Simulation summary

We ran PBEsol on Co1 Ge3 Pd3 Zr2 (Amm2) and found that its unit-cell volume (18 atoms) is 283.2 Å³ and its volume per atom is 15.73 Å³.
When B2 Nb2 Os1 (P4/mbm) is calculated with PBE, the unit-cell volume is 120.5 Å³ and the number of atoms in the cell is 10.
When Al1 Te2 Zr6 (P6̄2m) is calculated with PBEsol, the unit-cell volume is 192.8 Å³ and the number of formula units Z is 1.
When K2 O2 Sn1 (Pbcn) is calculated with r2SCAN, the unit-cell volume (Z = 8) is 876.8 Å³ and the volume per atom is 21.92 Å³.
We ran PBEsol on Ba1 O6 Pb1 Zr2 (Pmm2) and found that its unit-cell volume (10 atoms) is 145.2 Å³ and its volume per atom is 14.52 Å³.
We ran r2SCAN on GdCu2 (Imma) and found that its unit-cell volume is 215.3 Å³ and its number of atoms in the cell is 12.
We ran PBEsol on Ge1 Pd1 Ru1 Si1 (P2₁) and found that its unit-cell volume (Z = 2) is 110.1 Å³.
When Al2 Ge1 Sb2 (P2₁) is calculated with r²SCAN+rVV10, the unit-cell volume is 557.0 Å³, the number of formula units Z is 4 and the volume per atom is 27.85 Å³.
When Pd1 Ta1 (P4/nmm) is calculated with PET-OMat-S (machine-learned potential), the unit-cell volume is 66.69 Å³ and the number of atoms in the cell is 4.
We ran r2SCAN on Al6 Ba3 O16 Si2 (P1) and found that its unit-cell volume (Z = 1) is 408.2 Å³.
When LiAgAl2S4 (I-4) is calculated with r2SCAN, the unit-cell volume is 328.5 Å³ and the number of formula units Z is 2.
We ran r2SCAN on Ag1 Ba1 Ga2 Zn1 (I4̄m2) and found that its unit-cell volume is 226.9 Å³ and its number of atoms in the cell is 10.
When AgGeTe3 (R3m) is calculated with r²SCAN+D4, the unit-cell volume (hexagonal axes) is 390.3 Å³, the number of atoms in the cell is 15 and the volume per atom is 26.02 Å³.
We ran HSE06 on ordered Cd₀.₈Zn₀.₂S₀.₂Te₀.₈ (R3m) and found that its unit-cell volume (hexagonal axes) is 959.2 Å³ and its number of atoms in the cell is 30.
When Na2 Pd1 Se2 (Immm) is calculated with r2SCAN, the unit-cell volume (10 atoms) is 222.9 Å³.
We ran PET-OMAD-S (machine-learned potential) on bcc Li and found that its unit-cell volume (2 atoms) is 40.47 Å³.